DFT results

When a cadmium-on-zinc antisite defect in ordered Cd0.2Zn0.8Te0.8Se0.2 (Imm2, no. 44) (Wyckoff position 4d (0, 0.2, 0.03), growth conditions most favorable for the defect) is calculated with r²SCAN+rVV10 with HSE06 band edges, the formation energy with Fermi level at valence band top (charge 0) is 0.10 eV.